InAl$_{5}$P$_{4}$As$_{2}$ [P3m1, #156] by GFN1-xTB (tight binding) → unit cell volume (12 atoms) 267.1 Å³
CaBiO3 [R3] by DFT-r2SCAN → unit-cell volume (hexagonal axes, 30 atoms) 444.3 Å³, volume per atom 14.81 Å³
NaIrS$_{2}$ [Fd$\bar{3}$m, #227] by r2SCAN+rVV10 → unit cell volume 1101 Å³, number of formula units Z 16
PtZn$_{2}$Ge [P6$_{3}$/mmc, #194] by DFT-PBEsol → volume of the conventional unit cell 125.7 Å³, number of formula units Z 2
C14H8N2 [P21] by r2SCAN+D3(BJ) (remark: doubtful: two programs disagree under rVV10) → cell volume 485.6 Å³, number of atoms in the cell 48
Pt$_{3}$TlAs [P4mm, #99] by DFT-r2SCAN → volume of the unit cell 94.55 Å³, number of formula units Z 1, volume per atom 18.91 Å³
CsMnBiCl6 [P312] by DFT-r2SCAN → volume of the unit cell 317.2 Å³, number of formula units Z 1
C13H13Cl4N2OSb [P-1] by r2SCAN+rVV10 → unit cell volume (Z = 2) 799.7 Å³